Computed values

La2Cu15Al2 in R-3m by r2SCAN meta-GGA -> ΔHf -0.1 eV/atom
Ag3AsSe4 in I-42m by r2SCAN+rVV10 -> imaginary dielectric function ε2 (interband only) at 0.5 eV 3.8, imaginary dielectric function ε2 (interband only) at 0.75 eV 5.0, imaginary dielectric function ε2 (interband only) at 1 eV 11, imaginary dielectric function ε2 (interband only) at 1.25 eV 11, imaginary dielectric function ε2 (interband only) at 1.5 eV 6.1, imaginary dielectric function ε2 (interband only) at 2 eV 2.9
BaPtGeO6 in P312, at 300 K by r2SCAN meta-GGA -> κL along a in a single 100 nm grain 4.3 W m-1 K-1, phonon thermal conductivity in the b direction inside one 100 nm grain 4.3 W m-1 K-1, lattice thermal conductivity along the c axis within a single 100 nm grain 2.0 W m-1 K-1
Zn3InGaO6 in R3m, Mg_{Ga} by r2SCAN with HSE06 band edges (remark: further charges may be stable) -> ZPL position for electron capture by a center of charge 0 2.28 eV, relaxation energy E_rel (electron capture, initial charge 0) 1.02 eV, mean phonon energy Eph for capture of an electron by the 0 charge state 43 meV, lower bound on the HR factor for electron capture at charge 0 23.6, classical barrier for nonradiative electron capture in the 0 charge state 0.39 eV, peak emission energy Eem for electron capture at charge 0 (if radiative) 1.26 eV
Mg3Mn2Al3 in P4/mmm by r2SCAN meta-GGA -> ΔHf -0.1 eV/atom
TaCoRh2 in P4/mmm by BEEF-vdW -> ΔHf -0.4 eV/atom
Na2MgCdAs2 in P-4m2 by PET-OMAD-S (machine-learned potential) -> lowest optical phonon frequency at Γ (imaginary shown as negative) 82.52 1/cm
Sc2CuAg in Fm-3m by r2SCAN meta-GGA -> R(450 nm) 34 %, R(550 nm) 32 %, R(633 nm) 46 %, R(650 nm) 48 %
Ba2RhZn in P63/mmc by r2SCAN+rVV10 -> 5p orbital population per Ba atom (occupied states) 6.0, mean energy of the filled barium 5p states measured from the Fermi level -14.16 eV, 4d orbital population per Rh atom (occupied states) 9.0, mean energy of the filled rhodium 4d states measured from the Fermi level -1.95 eV, 3d orbital population per Zn atom (occupied states) 10, mean energy of the filled zinc 3d states measured from the Fermi level -7.29 eV
GeSi12C in R3m, +1.5% biaxial strain in the (0001) plane by MACE-MPA-0 (machine-learned potential) -> average volume per atom 20 Å3/atom
Ta2C on InGaP2(110) by r2SCAN with HSE06 band edges (remark: this method failed its lab check) -> barrier height ΦBn 0.61 eV, barrier height ΦBp 1.13 eV
Sc4PdNi2Cu in R-3m, +4.5% shear strain between [0001] and [1-100] by PBEsol+DMFT -> largest local d moment surviving at long times in the paramagnet 0.062 μB, largest instantaneous d-shell magnetic moment 1.012 μB, ratio of the quasiparticle effective mass to the band mass 1.091
C15 LaRh2 (100) in Fd-3m, terminated by a half layer of Rh over La by r2SCAN meta-GGA -> γ_surf 1.6 J m-2
Pt7ZnSi2 in I4/mmm by r2SCAN meta-GGA -> Pt 5d partial density of states at the Fermi level per eV per Pt atom 0.39, Zn 3d partial density of states at the Fermi level per eV per Zn atom 0.009, Si 3p partial density of states at the Fermi level per eV per Si atom 0.19
InP5 in Pmc21 by r2SCAN with spin–orbit coupling (remark: The undoped crystal's own electrons and holes change the coefficient by 10 μV/K or more up to 10¹⁸ per cm³ at 600 K and up to 10¹⁹ at 900 K, and the second set's often at heavier doping and lower temperature too. Those values hang on the gap, and on giving electrons and holes the same relaxation time. r2SCAN usually makes a gap too narrow. HSE06 gives these bands a gap of 0.90 eV) -> intrinsic electrical conductivity in the a direction divided by the relaxation time at room temperature 9.3e-06 ×10¹⁸ per Ω m s, intrinsic electrical conductivity in the a direction divided by the relaxation time at 600 K 0.011 ×10¹⁸ per Ω m s, intrinsic electrical conductivity in the a direction divided by the relaxation time at 900 K 0.14 ×10¹⁸ per Ω m s, intrinsic electrical conductivity in the b direction divided by the relaxation time at room temperature 1.2e-05 ×10¹⁸ per Ω m s, intrinsic electrical conductivity in the b direction divided by the relaxation time at 600 K 0.016 ×10¹⁸ per Ω m s, intrinsic electrical conductivity in the b direction divided by the relaxation time at 900 K 0.22 ×10¹⁸ per Ω m s
F-43m CdS(100) on F-43m InP(100), fit 2 by HSE06 hybrid DFT (remark: this method missed its lab check) -> conduction band step from InP to CdS 0.09 eV [lab value: the interface of CdS with InP: conduction band offset 0.56 eV (InP's edge is the higher)]
Tl3La2AcS6 in C2/m by r2SCAN+rVV10 -> EFG Vzz (La) 5.22 ×10²¹ V/m², EFG asymmetry parameter η at the La site 0.07, La quadrupolar coupling magnitude 26.0 MHz, highest pure quadrupole resonance frequency of lanthanum 5.57 MHz, EFG Vzz (Ac) 15.7 ×10²¹ V/m², EFG asymmetry parameter η at the Ac site 0.11
CsLiMgS2 in C2/m by r2SCAN meta-GGA -> average electron effective mass 0.38 mₑ
RbVOBr2Cl2 in C2 by HSE06 hybrid DFT (remark: doubtful: it relaxed to a cell whose proportions differ from the given one's by over 8%) -> ΔHf -1.6 eV/atom
SrAu2GeSe4 in I222 by r2SCAN+rVV10 -> average volume per atom 26 Å3/atom
Ag3Au in Pmmm by r2SCAN meta-GGA -> mean net atomic charge of Ag from Bader analysis 0.10 e, mean net atomic charge of Au from Bader analysis -0.30 e
AuSnBi in F-43m, (110) surface, 4.8 Å film by r2SCAN+SOC -> density of states within about 0.2 eV of the Fermi energy 0.447 states/eV per atom
PtRh2CoAl4 in C2/m by r2SCAN meta-GGA -> density 9.007 g/cm^3, average nearest-neighbour interatomic distance 2.505 Å, average nearest-neighbor distance around Pt (CN = 8) 2.616 Å
SrBiCuS3 in Cmcm by r2SCAN meta-GGA -> ΔE_hull 17 meV/atom, E_coh 3.86 eV/atom, density 5.56 g/cm^3, formation energy per atom including spin-orbit coupling -0.989 eV/atom